Simulation summary

At the r2SCAN level, marcasite-type FeP2 (Pnnm) shows a mean phonon frequency (Fe) of 308 cm-1 and a mean phonon frequency (P) of 354 cm-1. According to MACE-MPA-0 (machine-learned potential), HfScAg8 (No. 83) has an elastic constant C44 of 46.75 GPa, a Poisson's ratio (Hill average) of 0.354, a longitudinal speed of sound in a polycrystal of 3.732 km/s, a transverse speed of sound in a polycrystal of 1.774 km/s and an elastic Debye temperature of 225.7 K. According to r2SCAN+rVV10, RbMgAsCl6 (No. 149) has an energy above hull of 60 meV/atom, a cohesive energy of 3.13 eV/atom and a density of 2.52 g/cm³. At the r2SCAN level, TiTa4B10 (No. 191) shows a density of 10.83 g/cm³, an energy above competing phases of 44 meV/atom, a cohesive energy of 7.34 eV/atom and a states at Fermi level of 0.27 per eV per atom. At the r2SCAN with HSE06 band edges level, N on As's site in ZnAs (Pbca) (in the growth that favours it most) shows a formation energy with Fermi level at valence band top (charge 0) of 2.60 eV, a formation energy with Fermi level at valence band top (charge -1) of 3.65 eV and a formation energy with Fermi level at valence band top (charge -2) of 4.04 eV. According to r2SCAN, Co5Ir (No. 65) has a reflectance (450 nm) of 58 %, a reflectance (550 nm) of 65 %, a reflectance (633 nm) of 64 % and a reflectance (650 nm) of 64 %. According to r2SCAN+SOC, electrons in TlErSe2 (R-3m) has a highest power factor over relaxation time (300 K) of 17 ×10¹⁰ W/(m K² s), a highest power factor over relaxation time (600 K) of 51 ×10¹⁰ W/(m K² s) and a highest power factor over relaxation time (900 K) of 86 ×10¹⁰ W/(m K² s). According to r2SCAN, Sn2B2O5 (No. 1) has a calculated band gap of 2.62 eV. At the r2SCAN level, Ag2Zn3Al4 (No. 156) shows an interband ε2 (3 eV) of 5.2 and an interband ε2 (5 eV) of 2.0. According to r2SCAN+rVV10, a random alloy of Ti0.476Hf0.524Te2 (P-3m1) has a mixing energy of 10.7 meV/atom, an interaction parameter of 0.128 eV per shared site, a density of 7.06 g/cm³ and a volume above Vegard's law of 0.0 %. According to r2SCAN, Sr3V2O3S4 (P63) has a mean Bader basin volume (Sr) of 18.2 Å³, a mean Bader basin volume (V) of 8.7 Å³, a mean Bader basin volume (O) of 16.3 Å³ and a mean Bader basin volume (S) of 29.4 Å³. At the r2SCAN with HSE06 band edges level, Be_{i} in ordered BeSe0.5S0.5 (No. 122) (remark: further charges may be stable) shows a zero phonon line (hole capture at charge 0) of 2.82 eV and a mean phonon energy (hole capture at charge 0) of 53 meV. At the r2SCAN level, Mg(ClO4)2(011) surface (No. 14) (O-terminated, with a half layer of O, Cl and 2 O beneath, from the bulk band edges) shows a surface electron affinity of 3.10 eV. According to r2SCAN+rVV10 shifted to the HSE06 gap, AgS2 (No. 12) has a refractive index at long wavelengths of 3.66, an electronic permittivity of 13.4, a birefringence at long wavelengths of 0.990, a birefringence at 589 nm of 2.522 and an onset of direct absorption at 1 per μm of 1.09 eV. According to r2SCAN, TiNiP (No. 189) has a resistivity times mean free path along worst axis of 27.7 ×10⁻¹⁶ Ω m² and a spin polarisation of current of 3 %. At the r2SCAN level, BaIrZn2Al (No. 123) shows a reflectance (450 nm) of 42 %, a reflectance (550 nm) of 41 %, a reflectance (633 nm) of 38 % and a reflectance (650 nm) of 37 %.